mBEEF predicts that Zn2GeSiSb2As2 (C2, No. 5) has a formation energy from the elements of -0.1 eV atom⁻¹.
r²SCAN predicts that KPb2InBr6 (R3) has a non-SOC r2SCAN band gap of 2.88 eV.
LAK gives PbAgCs2F6 (Fm-3m, No. 225) (remark: doubtful: it includes the strain energy of another functional's geometry) a formation energy from the elements of -2.6 eV atom⁻¹.
r2SCAN + spin-orbit coupling gives HfHgS2 (P3m1, No. 156) a magnitude of the valence-band spin splitting of 1 meV, a spin-splitting energy ΔE (CB) of 0.00 meV and a spin-splitting strength α in the conduction band of 0.08 eV Å.
GGA-PBEsol predicts that AuCo2Fe2Ti (Imm2, No. 44) ((001) biaxial strain, ε∥ = +2%, ε⊥ = 0) (remark: doubtful) has a total magnetic moment per atom of 1.0 Bohr magnetons per atom.
HSE gives AlNb2GaSb2 (P-4m2) a near-Fermi-level density of states (DOS, window half-width ≈ 0.2 eV) of 0.402 states/eV per atom, an arithmetic mean of the Voigt and Reuss shear moduli of 85.97 GPa, a Hill Young's modulus EH of 211.2 GPa, a C11 of 199.3 GPa, a C12 of 110.3 GPa and a C13 of 77.47 GPa.
DFT-LDA predicts that HgSiF6 (R-3) has a theoretical direct gap Eg,dir of 3.190 eV.
HSE06+BSE gives MoSrO4 (I4_1/amd, No. 141) a lowest direct exciton binding energy of 2.118 eV, a lowest optically allowed excitonic transition energy of 3.749 eV and a n(589 nm) with excitonic effects of 1.852. In the lab, MoSrO4 (scheelite, I41/a) shows a refractive index of 1.94 (single crystal).
r2SCAN+rVV10 gives Y4P2Te (R-3m, No. 166) a stiffness coefficient c11 of 130 GPa, a stiffness coefficient c12 of 33.4 GPa, a stiffness coefficient c13 of 39.6 GPa, a stiffness coefficient c33 of 123 GPa, a stiffness coefficient c44 of 35.2 GPa and a stiffness coefficient c14 of 14.4 GPa.
r2SCAN+rVV10 gives ZnLi2SiTe4 (I-42m, No. 121) a compression modulus of 34 GPa.
r²SCAN predicts that LaCu2Al2 (I4/mmm) has a bare Drude plasma energy of 5.22 eV, a minimum unscreened ħω_p over polarizations of 4.22 eV, a lowest plasmon energy of 13.22 eV, a Q_LSP (−ε′/ε″) at 633 nm of 0.11, a solar absorptance αs (opaque) of 38 % and a visible light transmission (VLT) through a 10 nm film of 26 %.
r²SCAN predicts that Ga2CaO4 (Pna2_1, No. 33) has a phonon cutoff frequency of 792 1/cm, a highest long-wavelength LO phonon frequency ωLO of 792 1/cm, a mean vibrational frequency of 360 1/cm, a Debye temperature θD from the average phonon frequency of 690 K, a max. phononic bandgap width of 73 1/cm and a zero-point vibrational energy of 66.9 meV per atom.
HSE predicts that SrSb2B2O7 (R32, No. 155) has a theoretical smallest valence-to-conduction band separation at the same k-point of 4.10 eV.
r2SCAN+rVV10 predicts that amorphous As34Ge15Se51 (remark: a learned potential made the glass) has a specific heat capacity in the harmonic approximation at 100 K of 0.220 J g⁻¹ K⁻¹, a specific heat capacity in the harmonic approximation at 150 K of 0.266 J g⁻¹ K⁻¹, a specific heat capacity in the harmonic approximation at 200 K of 0.288 J g⁻¹ K⁻¹, a specific heat capacity in the harmonic approximation at 250 K of 0.301 J g⁻¹ K⁻¹, a specific heat capacity in the harmonic approximation at 300 K of 0.308 J g⁻¹ K⁻¹ and a specific heat capacity in the harmonic approximation at 400 K of 0.315 J g⁻¹ K⁻¹.
r2SCAN shifted to the HSE06 gap predicts that Ba2ZnF8 (C2/m) has a theoretical onset energy in excess of the band gap Eg of 0.00 eV, an energy at which direct absorption first reaches 10 per micrometre of 2.10 eV and an ideal PCE at 0.5 μm absorber thickness (direct transitions only) of 22.6 %.
r2SCAN+rVV10 gives a R-3m Pt3Te4(0001)/Pnnm RuAs2(010) junction a minimum atom–atom distance between film and substrate of 2.70 angstrom and an interface dipole potential of -0.14 eV.
r2SCAN+rVV10 gives Y4Bi3As (Cmmm) a theoretical band gap Eg of 0.0 eV.
PBE0 gives InGa2N3 (Pmn21) a theoretical band gap Eg of 2.4 eV.
r2SCAN+rVV10 gives a sheet of Te2O3F2 (P-1) (1 layer) a cleavage energy Ecl of 0.6 J/m2.
r²SCAN predicts that GaAg2La8 (C2/m, No. 12) has a shortest La–Ag distance of 3.00 angstrom and a shortest La–Ga distance of 3.21 angstrom.
MACE-MPA-0 (machine-learned potential) predicts that wurtzite InP (P63mc) (-2.4% uniaxial strain along [11-20], other dimensions held) has a softest optical mode frequency at q = 0 (negative if unstable) of 57.35 1/cm.
r2SCAN with HSE06 band edges predicts that Pt_Ge in In6PtGe2O9 (Fm-3m, No. 225) (under the most favorable growth conditions for the defect) has a formation energy (charge +1, Fermi level at VBM) of 6.68 eV, a formation energy (charge -1, Fermi level at VBM) of 7.68 eV, a formation energy (charge -2, Fermi level at VBM) of 9.10 eV, a formation energy (charge -3, Fermi level at VBM) of 10.96 eV and a formation energy (charge -4, Fermi level at VBM) of 13.13 eV.
r²SCAN gives Ir3Re (P6_3/mmc, No. 194) a density ρ of 22.24 g/cm^3, an energy above the convex hull of competing phases of 53 meV per atom, an atomization energy per atom of 7.31 eV atom⁻¹ and a total density of states (TDOS) at EF of 0.85 per eV per atom.
r2SCAN+U predicts that ZrMnO3 (R-3, No. 148) has a total magnetic moment per atom of 0.0 Bohr magnetons per atom.